With PBEsol, we obtain for LiMoN2 (R3m) a unit cell volume (hexagonal axes, 12 atoms) of 113.5 Å³.
With AM05, we obtain for MnFe (P4/mmm) (remark: doubtful) a unit cell volume (Z = 1) of 20.02 Å³.
With r²SCAN, we obtain for MnPt2Zn (R-3m) a unit cell volume (hexagonal axes, Z = 3) of 175.1 Å³ and a volume per atom of 14.59 Å³.
With LDA, we obtain for Ti (Im-3m) a unit cell volume (2 atoms) of 31.90 Å³.
Calculations on Ni7PdAu6Al2 (C2) with PBEsol yield a unit cell volume of 430.7 Å³ and a number of formula units Z of 2.
With MACE-MPA-0 (machine-learned potential), we obtain for Sr2Y2Ag2SeSTe4 (Amm2) a unit cell volume of 690.4 Å³ and a number of formula units Z of 2.
Calculations on KMn2S2 (I4/mmm) with r2SCAN+rVV10 yield a unit cell volume (10 atoms) of 201.8 Å³.
Calculations on trigonal tellurium (P3121) with PBE+D4 yield a unit cell volume of 96.01 Å³ and a number of atoms in the cell of 3.
With EAM (force field), we obtain for CoPtPdNi (P4mm) a unit cell volume of 51.60 Å³, a number of formula units Z of 1 and a volume per atom of 12.90 Å³.
Calculations on Sc2CO (P63mc) with r²SCAN yield a unit cell volume of 107.8 Å³ and a number of formula units Z of 2.
Calculations on SrLa2Se4 (Fd-3m) with PET-OMAD-S (machine-learned potential) yield a unit cell volume (Z = 8) of 1970 Å³ and a volume per atom of 35.18 Å³.
With SevenNet-l3i5+D3(BJ) (machine-learned potential), we obtain for Hf2ZrSi3O12 (P1) a unit cell volume (Z = 1) of 299.8 Å³ and a volume per atom of 16.65 Å³.
Calculations on Ru4NiSi10 (I4/m) with MACE-MPA-0 (machine-learned potential) yield a unit cell volume of 430.1 Å³, a number of atoms in the cell of 30 and a volume per atom of 14.34 Å³.
With LDA, we obtain for Rb2AuCl (R-3m) a unit cell volume (hexagonal axes, Z = 3) of 420.7 Å³ and a volume per atom of 35.06 Å³.
Calculations on Zn3S2Se (P3m1) with Stillinger-Weber (force field) yield a unit cell volume of 250.5 Å³ and a number of atoms in the cell of 12.
With PET-OMat-S (machine-learned potential), we obtain for ZnWN2 (P63/mmc) a unit cell volume (Z = 2) of 80.97 Å³.
Calculations on Rb3RhClF5 (Cm) with r²SCAN yield a unit cell volume of 472.7 Å³ and a number of formula units Z of 2.
With PBE+D3, we obtain for CsNbB2O6 (Pmn21) a unit cell volume of 297.8 Å³, a number of atoms in the cell of 20 and a volume per atom of 14.89 Å³.
With rev-vdW-DF2, we obtain for HfSnSe4 (P-3m1) a unit cell volume (6 atoms) of 157.7 Å³.
With r2SCAN+rVV10, we obtain for Li5Al7H4 (R-3m) a unit cell volume (hexagonal axes, 48 atoms) of 577.0 Å³.
Calculations on Pb6S5Te (C2/m) with PBEsol yield a unit cell volume (24 atoms) of 647.1 Å³.
Calculations on Cs3NaAu2AsP (Pm) with r²SCAN yield a unit cell volume (8 atoms) of 298.2 Å³.
Calculations on Ga3AsTe3 (R3m) with r2SCAN+rVV10 yield a unit cell volume (hexagonal axes) of 595.4 Å³ and a number of formula units Z of 3.
With PBEsol, we obtain for Ta4Pt (C2/m) a unit cell volume (10 atoms) of 169.5 Å³ and a volume per atom of 16.95 Å³.
With PBE+D4, we obtain for rock-salt AgCl (Fm-3m) a unit cell volume (Z = 4) of 170.2 Å³ and a volume per atom of 21.27 Å³.
With r2SCAN+D3(BJ), we obtain for Sb2Te2S (C2/m) a unit cell volume (Z = 2) of 298.2 Å³ and a volume per atom of 29.82 Å³.
Calculations on BaCu2InS4 (I222) with HSE06 yield a unit cell volume (Z = 2) of 358.0 Å³.
Calculations on Ti2Cr3Mo (R-3m) with MACE-MPA-0 (machine-learned potential) yield a unit cell volume (hexagonal axes, Z = 3) of 258.3 Å³ and a volume per atom of 14.35 Å³.
Calculations on SrTeSe3 (Pnma) with r2SCAN+rVV10 yield a unit cell volume (Z = 4) of 538.6 Å³ and a volume per atom of 26.93 Å³.
Calculations on Li2InCl5 (I4/m) with PBE yield a unit cell volume (16 atoms) of 371.6 Å³.
Calculations on LaBiFe2O6 (R32) with r²SCAN yield a unit cell volume (hexagonal axes, Z = 3) of 364.2 Å³.
With PBEsol, we obtain for copper silver sulfide (AgCuS) (Pnma) a unit cell volume (Z = 4) of 204.0 Å³ and a volume per atom of 17.00 Å³.